First-principles data

compound  space group  system  functional  remark  result
Ba₃FeO₄  R3̄c, No. 167  -  r²SCAN+U shifted to the HSE06 gap  -  n(E ⊥ c) at 589 nm 2.04; n (E ∥ c, λ = 589 nm) 2.11
BaCa₂(CO₃)₂F₂  Cmcm, No. 63  V_O center, lattice site 16h, frac. coords 0.2 0.16 0.13, in the growth limit where the defect forms most readily  r²SCAN with HSE06 band edges  further charges may be stable  defect formation energy at the valence band maximum (q = +2) -2.54 eV; defect formation energy at the valence band maximum (q = +1) -0.76 eV; defect formation energy at the valence band maximum (q = 0) 1.87 eV
hexagonal Ti₃Al(101̄0)/tetragonal ZrSiO₄(110) interface  -  -  r²SCAN+rVV10 with HSE06 band edges  this method failed a lab check: a barrier's change between two metals on one substrate  ΦBn 1.47 eV; ΦBp 5.02 eV
ordered zinc-blende Si₀.₅Ge₀.₅  -  Ni hopping between interstitial positions, q = 0  CCSD(T) embedded in RPA+  The region's orbitals weren't clearly set apart from the rest in both structures, so the two regions may not be alike; The program warned of embedding_orbital_count_uncertain  3D migration barrier 0.24 eV
ordered Na₁.₅Rb₀.₅AgBi  Pm, No. 6  -  GGA-PBEsol  -  bulk modulus B0 21 GPa
VGe2  I4/mmm  -  DFT-LDA  -  lowest zone-centre optic mode frequency (negative when imaginary) 174.9 cm^-1
PdCrTiO₆  P4₂nm, No. 102  at a temperature of 600 K  r²SCAN  -  frequency at 50% cumulative lattice thermal conductivity 88 cm^-1; frequency at 90% cumulative lattice thermal conductivity 284 cm^-1
FeTaF6  Fm-3m  -2% uniaxial strain along [001]  r²SCAN  -  D(E) averaged from about 0.2 eV below to about 0.2 eV above EF 0.397 states/eV per atom; spin polarization near EF -100 %; maximum spin magnetic moment on a single atom 3.397 μB; strain energy -16.50 meV per atom; applied uniaxial stress (σ > 0 for tension) -3.073 GPa
Sc3Pt2Sn3  P-62m  -  r²SCAN  -  electric field gradient (EFG) Vzz at scandium nuclei 3.44 ×10²¹ V/m²; Sc quadrupolar asymmetry parameter ηQ 0.60; Sc quadrupolar coupling magnitude 18.3 MHz; highest NQR transition frequency for Sc 3.78 MHz; electric field gradient (EFG) Vzz at tin nuclei -10.2 ×10²¹ V/m²; Sn quadrupolar asymmetry parameter ηQ 0.06
Al₃P₂As  P6₃mc, No. 186  -  GGA-PBEsol  -  bulk modulus B0 82 GPa
BaGdO₂  R3̄m, No. 166  -  Meep, on r²SCAN  -  dense-line contrast of the mask 99.9 %; mask ΔBF between two pitches 15.6 nm
C6H10INO2  P-1  at 2 GPa  r²SCAN+D3(BJ)  doubtful  electron band mass 3.02 m₀
LiGdNiPb  F-43m  -  r²SCAN  -  electron DOS effective mass 4.2 m₀; CB effective density of states at 300 K 2.1e+20 per cm³; E(next same-spin CB) − E(lowest CB) 0.81 eV; hole effective mass mp* 0.32 m₀; hole density-of-states effective mass 1.5 m₀; valence band effective density of states Nv at 300 K 4.5e+19 per cm³
ordered InAl₀.₅Ga₀.₅Se₃  P1, No. 1  uniaxial strain ∥ [001]: +2.25%, transverse dimensions constant  r²SCAN  doubtful  direction-averaged hole mass mh (harmonic mean) 0.498 m₀
MgMnTeO₆  P3̄1c, No. 163  -  r²SCAN+U  -  ratio of bulk to shear moduli (K/G) 1.73; compressional wave velocity 6.80 km/s; speed of sound (transverse waves) 3.88 km/s; average sound velocity 4.32 km/s; Debye characteristic temperature 582 K; minimal lattice thermal conductivity (k_min) 1.7 W m-1 K-1
Ca(BH4)2  P42/m  -  HSE  -  high-frequency dielectric constant ε∞ 2.72; refraction index 1.65; optical anisotropy Δn 0.031; sub-gap reflectivity R 0.060; αe 8.50 Å³ per formula unit
Nb3Ru4Ti  I4/mmm  -  PET-OMat-S (machine-learned potential)  -  bulk modulus B0 220 GPa
SrAu₂In₂  Pnma, No. 62  -  r²SCAN  -  reflectance at 450 nm 50 %; reflectance at 550 nm 65 %; reflectance at 633 nm 70 %; reflectance at 650 nm 70 %
La₂Ga₆AlB  P3̄m1, No. 164  -  r²SCAN  -  density ρ 6.25 g cm⁻³; cohesive energy 3.70 eV atom⁻¹; N(EF) 0.414 per eV per atom
ordered Cd₀.₅Zn₀.₅Sb₀.₅As₀.₅  P2₁2₁2₁, No. 19  temperature: 600, bands: hse06, carriers: holes, doping: 19  AMSET without the carriers' screening of phonons (r²SCAN's bands fitted to HSE06's, without spin-orbit coupling)  -  p-type carrier mobility at 600 K computed with AMSET 136 cm² V⁻¹ s⁻¹; μh (AMSET, 600 K, second-best axis) 155 cm² V⁻¹ s⁻¹; Fröhlich scattering fraction for holes in the impurity-free crystal at 600 K 98 %; intrinsic hole–polar-phonon scattering rate at 600 K 43.9 per ps; AMSET carrier mobility at a p-type doping level of 10¹⁹ cm⁻³ and T = 600 K 117 cm² V⁻¹ s⁻¹; σ (p = 10¹⁹ cm⁻³, 600 K, AMSET) 188 S/cm
BaAu2Ga  Pmmn  -  r²SCAN  -  hyperbolic window width 0.00 eV; mean imaginary part of the interband dielectric function from 800 to 2500 nm 31
ordered Cs₀.₅K₀.₅Fe₂S₃  Amm2, No. 38  -  r²SCAN  -  E_hull 5 meV per atom; cohesive energy 4.09 eV atom⁻¹; density ρ 3.29 g cm⁻³
tetragonal CrO₂(110) covered by cubic RuAl(100), fit 4  -  -  r²SCAN+rVV10  -  ideal work of separation 3.91 J/m²; smallest cross-interface atomic separation 2.06 Å; contact potential difference V_CPD -1.69 eV
Ta₄CoGe  P4/mcc, No. 124  -  r²SCAN  -  average Bader volume of Ta 16.3 Å³; average Bader volume of Co 14.1 Å³; average Bader volume of Ge 17.6 Å³
LiAlSi(100) surface  F4̄3m, No. 216  Si termination above LiAl, from the bulk band edges  HSE  -  E_vac − E_CBM 4.5 eV
HoAuAl  Pnma, No. 62  -  r²SCAN  -  average Ho Bader charge 1.62 e; average Au Bader charge -2.88 e; average Al Bader charge 1.25 e
ordered In₀.₂Ga₀.₈P₀.₈Sb₀.₂  R3m, No. 160  -  GGA-PBEsol  -  formation energy per atom -0.3 eV atom⁻¹
Y₂CuAu  Fm3̄m, No. 225  -  rSCAN  -  D(E) averaged from about 0.2 eV below to about 0.2 eV above EF 0.527 states/eV per atom; mean Fermi speed 4.884 10⁵ m/s
Ni4Zn2Si  P4/mmm  -  r²SCAN  -  formation energy per atom -0.3 eV atom⁻¹
Ba₃Pd₄Zn₂  C2/m, No. 12  -  r²SCAN  -  reflectance dip wavelength 520 nm; reflectance at the dip 42 %
ordered Hg₀.₅Zn₀.₅Te  I4̄2d, No. 122  -  HSE06+D3  -  volume 30 Å³ per atom
ZrRuTe  F4̄3m, No. 216  -  r²SCAN  -  low-frequency dielectric constant 26